r²SCAN+U gives Sr2Co(BO3)2 in C2/m (at 600 K) a frequency below which phonons contribute 50% of κ_L in 100 nm grains of 79 1/cm and a frequency below which phonons contribute 90% of κ_L in 100 nm grains of 280 1/cm.
r²SCAN+U predicts that Pr2NiO4 in P42/ncm (at 300 K) has a frequency below which phonons contribute 50% of κ_L in 100 nm grains of 71 1/cm and a frequency below which phonons contribute 90% of κ_L in 100 nm grains of 300 1/cm.
r2SCAN meta-GGA predicts that monazite-type PrPO4 (at 600 K) has a frequency below which phonons contribute 50% of κ_L in 100 nm grains of 70 1/cm and a frequency below which phonons contribute 90% of κ_L in 100 nm grains of 403 1/cm.
r²SCAN+rVV10 predicts that CuTl2LiSe4 in I-4 (at 300 K) has a frequency below which phonons contribute 50% of κ_L in 100 nm grains of 29 1/cm and a frequency below which phonons contribute 90% of κ_L in 100 nm grains of 78 1/cm.
r²SCAN+U gives NiCuF4 in P21/c (at 300 K) a frequency below which phonons contribute 50% of κ_L in 100 nm grains of 90 1/cm and a frequency below which phonons contribute 90% of κ_L in 100 nm grains of 214 1/cm.
r2SCAN meta-GGA gives GaSnO4B in Pnma (at 600 K) a frequency below which phonons contribute 50% of κ_L in 100 nm grains of 63 1/cm and a frequency below which phonons contribute 90% of κ_L in 100 nm grains of 263 1/cm.
r²SCAN+U gives Ni5Ca6O15 in P21 (at 600 K) a frequency below which phonons contribute 50% of κ_L in 100 nm grains of 64 1/cm and a frequency below which phonons contribute 90% of κ_L in 100 nm grains of 178 1/cm.
r2SCAN meta-GGA gives Bi2ErO4Cl in P4/mmm (at 300 K) a frequency below which phonons contribute 50% of κ_L in 100 nm grains of 74 1/cm and a frequency below which phonons contribute 90% of κ_L in 100 nm grains of 335 1/cm.
r²SCAN+rVV10 predicts that BaGeSe2 in Pmc21 (at 600 K) has a frequency below which phonons contribute 50% of κ_L in 100 nm grains of 45 1/cm and a frequency below which phonons contribute 90% of κ_L in 100 nm grains of 104 1/cm.
r²SCAN+rVV10 predicts that Ba4SiAs4 in P-43n (at 600 K) has a frequency below which phonons contribute 50% of κ_L in 100 nm grains of 26 1/cm and a frequency below which phonons contribute 90% of κ_L in 100 nm grains of 55 1/cm.
r²SCAN+rVV10 predicts that ZnSnAs2 in P-4m2 (at 300 K) has a frequency below which phonons contribute 50% of κ_L in 100 nm grains of 61 1/cm and a frequency below which phonons contribute 90% of κ_L in 100 nm grains of 125 1/cm.
r²SCAN+rVV10 predicts that Al2BiSb in I-42d (at 300 K) has a frequency below which phonons contribute 50% of κ_L in 100 nm grains of 56 1/cm and a frequency below which phonons contribute 90% of κ_L in 100 nm grains of 111 1/cm.
r2SCAN meta-GGA gives Zn2BaSi2O7 in Cmcm (at 300 K) a frequency below which phonons contribute 50% of κ_L in 100 nm grains of 58 1/cm and a frequency below which phonons contribute 90% of κ_L in 100 nm grains of 159 1/cm.
r2SCAN meta-GGA predicts that TiEuO3Cl in C2/m (at 300 K) has a frequency below which phonons contribute 50% of κ_L in 100 nm grains of 75 1/cm and a frequency below which phonons contribute 90% of κ_L in 100 nm grains of 291 1/cm.
r2SCAN meta-GGA gives BiCu2O6As in Pnma (at 600 K) a frequency below which phonons contribute 50% of κ_L in 100 nm grains of 68 1/cm and a frequency below which phonons contribute 90% of κ_L in 100 nm grains of 416 1/cm.
r²SCAN+rVV10 predicts that Y2Cs3Br9 in R-3c (at 300 K) has a frequency below which phonons contribute 50% of κ_L in 100 nm grains of 26 1/cm and a frequency below which phonons contribute 90% of κ_L in 100 nm grains of 211 1/cm.